DFT results

r2SCAN predicts that Be1 C1 N2 (I4̄2d, #122) has a temperature derivative of thermal pressure in the a direction at room temperature of 1.5 MPa/K, a thermal pressure coefficient along the b axis at room temperature of 1.5 MPa/K and a thermal pressure coefficient along the c axis at room temperature of 0.79 MPa/K.
r2SCAN predicts that wurtz-stannite AgCd₂GaS₄ has a temperature derivative of thermal pressure in the a direction at room temperature of 1.4 MPa/K, a thermal pressure coefficient along the b axis at room temperature of 1.1 MPa/K and a thermal pressure coefficient along the c axis at room temperature of 1.2 MPa/K.
r2SCAN gives Sc8 Te1 (P6̄2m, #189) a temperature derivative of thermal pressure in the a direction at room temperature of 1.9 MPa/K, a thermal pressure coefficient along the b axis at room temperature of 1.9 MPa/K and a thermal pressure coefficient along the c axis at room temperature of 2.4 MPa/K.